Simulation summary

Compound, Space group, Theory, Result
Ga4GeSb2Te, I-42m, r²SCAN+rVV10, unit cell volume (Z = 2) 437.0 Å³
manganocolumbite (Nb2MnO6), -, r2SCAN, volume of the unit cell 420.8 Å³; number of formula units Z 4